Calculated properties

compound	symmetry	system	functional	remark	result
Si2ON2	Cmc21	Ru on Si's site	HSE06 hybrid DFT	-	no-phonon line energy for hole trapping by the defect in charge state -1 3.53 eV; reorganization energy for hole capture by the q = -1 defect 1.16 eV; average phonon energy for hole capture in charge state -1 80 meV; lower bound on the Huang–Rhys factor S for hole capture in charge state -1 14.5; classical barrier for nonradiative hole capture in charge state -1 1.22 eV; PL peak position for radiative hole capture by the -1 charge state 2.37 eV
2H-MoS2	P63/mmc	Ba on Mo's site	r2SCAN+rVV10 with HSE06 band edges	further charges may be stable	zero-phonon line (ZPL) for electron capture at q = 0 1.11 eV; lattice reorganization energy λ (e⁻ capture, initial q = 0) 0.11 eV; free-to-bound emission peak (radiative electron capture, initial q = 0) 1.00 eV
Ge8Te7Se	R3m	Te antisite on the Ge site, on the 3a site, fractional coordinates 0, 0, 0.5	r2SCAN+rVV10 with HSE06 band edges	further charges may be stable	no-phonon line energy for hole trapping by the defect in charge state 0 0.33 eV; reorganization energy for hole capture by the q = 0 defect 0.08 eV; PL peak position for radiative hole capture by the 0 charge state 0.25 eV; emission linewidth at 300 K for hole capture by the 0 charge state 0.16 eV
Ca3WO6 (tricalcium tungstate)	R-3	native O interstitial	r2SCAN with HSE06 band edges	further charges may be stable	no-phonon line energy for hole trapping by the defect in charge state -2 2.97 eV; reorganization energy for hole capture by the q = -2 defect 1.17 eV; average phonon energy for hole capture in charge state -2 51 meV; lower bound on the Huang–Rhys factor S for hole capture in charge state -2 23.1; classical barrier for nonradiative hole capture in charge state -2 0.69 eV; PL peak position for radiative hole capture by the -2 charge state 1.80 eV
Cu4SnP10	R3m	P vacancy, site 9b at 0.17 0.83 0.33	r2SCAN with HSE06 band edges	-	no-phonon line energy for hole trapping by the defect in charge state 0 0.86 eV; reorganization energy for hole capture by the q = 0 defect 0.24 eV; average phonon energy for hole capture in charge state 0 16 meV; lower bound on the Huang–Rhys factor S for hole capture in charge state 0 14.9; classical barrier for nonradiative hole capture in charge state 0 0.41 eV; PL peak position for radiative hole capture by the 0 charge state 0.62 eV
BaMgO2	P4/nmm	Mn substitutional on Mg	r2SCAN with HSE06 band edges	-	zero-phonon line (ZPL) for electron capture at q = +2 2.60 eV; lattice reorganization energy λ (e⁻ capture, initial q = +2) 1.33 eV; average vibrational quantum for electron capture by a centre of charge +2 75 meV; lower limit of the Huang-Rhys parameter for electron capture at q = +2 17.8; classical nonradiative multiphonon (NMP) barrier for electron capture in charge state +2 0.30 eV; free-to-bound emission peak (radiative electron capture, initial q = +2) 1.27 eV
Bi3Ga5O12	Ia-3d	V on Ga's site, site 24d at 0.38 0 0.25	r2SCAN with HSE06 band edges	further charges may be stable	no-phonon line energy for hole trapping by the defect in charge state +1 2.41 eV; reorganization energy for hole capture by the q = +1 defect 1.03 eV; average phonon energy for hole capture in charge state +1 78 meV; lower bound on the Huang–Rhys factor S for hole capture in charge state +1 13.2; PL peak position for radiative hole capture by the +1 charge state 1.38 eV
Cd2SiAs4	Pnma	As vacancy, Wyckoff 4c, x = 0.1, y = 0.25, z = 0.96	r2SCAN with HSE06 band edges	further charges may be stable	no-phonon line energy for hole trapping by the defect in charge state -2 0.49 eV; reorganization energy for hole capture by the q = -2 defect 0.17 eV; average phonon energy for hole capture in charge state -2 17 meV; lower bound on the Huang–Rhys factor S for hole capture in charge state -2 9.8; classical barrier for nonradiative hole capture in charge state -2 0.15 eV; PL peak position for radiative hole capture by the -2 charge state 0.32 eV
InGaAlSb3	Imm2	interstitial H atom	r2SCAN+rVV10 with HSE06 band edges	-	no-phonon line energy for hole trapping by the defect in charge state 0 0.75 eV; reorganization energy for hole capture by the q = 0 defect 0.31 eV; average phonon energy for hole capture in charge state 0 141 meV; classical barrier for nonradiative hole capture in charge state 0 0.16 eV
monoclinic bismuth oxide	-	native O interstitial	r2SCAN with HSE06 band edges	-	zero-phonon line (ZPL) for electron capture at q = +2 2.17 eV; lattice reorganization energy λ (e⁻ capture, initial q = +2) 0.78 eV; average vibrational quantum for electron capture by a centre of charge +2 51 meV; lower limit of the Huang-Rhys parameter for electron capture at q = +2 15.3; classical nonradiative multiphonon (NMP) barrier for electron capture in charge state +2 0.63 eV; free-to-bound emission peak (radiative electron capture, initial q = +2) 1.40 eV
L-Mg2NF	-	native N interstitial	r2SCAN with HSE06 band edges	-	no-phonon line energy for hole trapping by the defect in charge state 0 1.98 eV; reorganization energy for hole capture by the q = 0 defect 1.07 eV; average phonon energy for hole capture in charge state 0 86 meV; lower bound on the Huang–Rhys factor S for hole capture in charge state 0 12.4; classical barrier for nonradiative hole capture in charge state 0 0.19 eV; PL peak position for radiative hole capture by the 0 charge state 0.91 eV
rock-salt lead telluride	-	Co substitutional on Pb	r2SCAN+rVV10 with HSE06 band edges	-	no-phonon line energy for hole trapping by the defect in charge state -1 0.83 eV; reorganization energy for hole capture by the q = -1 defect 0.52 eV
sulvanite-type copper vanadium selenide	-	Mn substitutional on Cu	r2SCAN with HSE06 band edges	-	no-phonon line energy for hole trapping by the defect in charge state -1 1.04 eV; reorganization energy for hole capture by the q = -1 defect 0.06 eV; PL peak position for radiative hole capture by the -1 charge state 0.98 eV; emission linewidth at 300 K for hole capture by the -1 charge state 0.13 eV
LiVO2(TeO3)	P212121	O vacancy, on the 4a site, fractional coordinates 0.18, 0.68, 0.08	r2SCAN with HSE06 band edges	further charges may be stable	no-phonon line energy for hole trapping by the defect in charge state +1 2.27 eV; reorganization energy for hole capture by the q = +1 defect 0.80 eV; average phonon energy for hole capture in charge state +1 78 meV; lower bound on the Huang–Rhys factor S for hole capture in charge state +1 10.3; classical barrier for nonradiative hole capture in charge state +1 0.67 eV; PL peak position for radiative hole capture by the +1 charge state 1.47 eV
4H-ZnS	P63mc	interstitial Zn	r2SCAN with HSE06 band edges	further charges may be stable	no-phonon line energy for hole trapping by the defect in charge state +1 2.26 eV; reorganization energy for hole capture by the q = +1 defect 0.84 eV; PL peak position for radiative hole capture by the +1 charge state 1.42 eV; emission linewidth at 300 K for hole capture by the +1 charge state 0.51 eV
Zn2SnSiN4	Pmn21	N vacancy, on the 2a site, fractional coordinates 0, 0.68, 0.33	r2SCAN with HSE06 band edges	-	zero-phonon line (ZPL) for electron capture at q = +2 2.35 eV; lattice reorganization energy λ (e⁻ capture, initial q = +2) 0.64 eV; average vibrational quantum for electron capture by a centre of charge +2 44 meV; lower limit of the Huang-Rhys parameter for electron capture at q = +2 14.5; classical nonradiative multiphonon (NMP) barrier for electron capture in charge state +2 1.15 eV; free-to-bound emission peak (radiative electron capture, initial q = +2) 1.72 eV
RhSbSe	P213	Se vacancy	r2SCAN with HSE06 band edges	-	zero-phonon line (ZPL) for electron capture at q = +1 0.79 eV; lattice reorganization energy λ (e⁻ capture, initial q = +1) 0.21 eV; average vibrational quantum for electron capture by a centre of charge +1 11 meV; lower limit of the Huang-Rhys parameter for electron capture at q = +1 19.1; classical nonradiative multiphonon (NMP) barrier for electron capture in charge state +1 0.41 eV; free-to-bound emission peak (radiative electron capture, initial q = +1) 0.58 eV
Ba3Sn2O7	I4/mmm	native Sn interstitial	r2SCAN with HSE06 band edges	further charges may be stable	no-phonon line energy for hole trapping by the defect in charge state +2 1.85 eV; reorganization energy for hole capture by the q = +2 defect 1.04 eV; average phonon energy for hole capture in charge state +2 42 meV; lower bound on the Huang–Rhys factor S for hole capture in charge state +2 24.7; PL peak position for radiative hole capture by the +2 charge state 0.81 eV
BiMgVO5	P21/c	Mg antisite on the Bi site	r2SCAN with HSE06 band edges	-	zero-phonon line (ZPL) for electron capture at q = 0 3.26 eV; lattice reorganization energy λ (e⁻ capture, initial q = 0) 1.32 eV; average vibrational quantum for electron capture by a centre of charge 0 52 meV; lower limit of the Huang-Rhys parameter for electron capture at q = 0 25.5; classical nonradiative multiphonon (NMP) barrier for electron capture in charge state 0 0.72 eV; free-to-bound emission peak (radiative electron capture, initial q = 0) 1.95 eV
orthorhombic barium titanate	-	Cl substitutional on O, Wyckoff 4e, x = 0.5, y = 0.24, z = 0.27	DD-RSH-CAM	further charges may be stable; By its imaginary polar vibration the perfect crystal would distort at 0 K, and these numbers are for the undistorted form	no-phonon line energy for hole trapping by the defect in charge state 0 3.50 eV; reorganization energy for hole capture by the q = 0 defect 1.24 eV; average phonon energy for hole capture in charge state 0 82 meV; lower bound on the Huang–Rhys factor S for hole capture in charge state 0 15.1
K2Si2O5 (potassium disilicate)	Cc	O vacancy, on the 4a site, fractional coordinates 0.4, 0.08, 0.22	r2SCAN with HSE06 band edges	further charges may be stable	no-phonon line energy for hole trapping by the defect in charge state +1 3.34 eV
diamond (carbon)	-	interstitial Pt atom	r2SCAN with HSE06 band edges	-	no-phonon line energy for hole trapping by the defect in charge state -1 3.51 eV
Na2B12I12	P-1	I vacancy, 2i position, fractional coordinates 0.33, 0.49, 0.24	r2SCAN+rVV10 with HSE06 band edges	-	zero-phonon line (ZPL) for electron capture at q = +1 2.36 eV; lattice reorganization energy λ (e⁻ capture, initial q = +1) 0.39 eV; average vibrational quantum for electron capture by a centre of charge +1 70 meV; classical nonradiative multiphonon (NMP) barrier for electron capture in charge state +1 2.48 eV; free-to-bound emission peak (radiative electron capture, initial q = +1) 1.97 eV; PL band width W(300 K) for electron capture by the +1 state 0.42 eV
zinc-blende InP	F-43m	Sr on In's site	DD-RSH-CAM	-	zero-phonon line (ZPL) for electron capture at q = 0 0.99 eV; lattice reorganization energy λ (e⁻ capture, initial q = 0) 0.31 eV; average vibrational quantum for electron capture by a centre of charge 0 19 meV; lower limit of the Huang-Rhys parameter for electron capture at q = 0 15.9; classical nonradiative multiphonon (NMP) barrier for electron capture in charge state 0 0.38 eV; free-to-bound emission peak (radiative electron capture, initial q = 0) 0.68 eV